## CuNaO2 in Cmcm, temperature: 300
r²SCAN+U results
lattice thermal conductivity along the most conductive direction at 300 K (BTE, r2SCAN+U): 33.82 W/mK
r2SCAN+U BTE mean phonon thermal conductivity at 300 K neglecting phonon-isotope scattering: 15.14 W/mK
r2SCAN+U BTE 4ph share of heat-carrying phonon scattering at T = 300 K: 13.0 %
Λ_50 (r2SCAN+U phonon BTE, 300 K): 17.5 nm
a-axis lattice thermal conductivity κ_lat at 300 K (r2SCAN+U, phonon BTE): 33.82 W/mK
r2SCAN+U phonon thermal conductivity in the b direction at 300 K from the Boltzmann transport equation: 4.88 W/mK

## NiGaAlO4 in Imma, temperature: 300
r²SCAN+U+rVV10 results
remark: without scattering by spins
lattice thermal conductivity along the most conductive direction at 300 K (BTE, r2SCAN+U): 42.48 W/mK
r2SCAN+U BTE mean phonon thermal conductivity at 300 K neglecting phonon-isotope scattering: 42.60 W/mK
a-axis lattice thermal conductivity κ_lat at 300 K (r2SCAN+U, phonon BTE): 42.48 W/mK
r2SCAN+U phonon thermal conductivity in the b direction at 300 K from the Boltzmann transport equation: 40.25 W/mK
κ_L along c at 300 K (r2SCAN+U, phonon BTE): 42.21 W/mK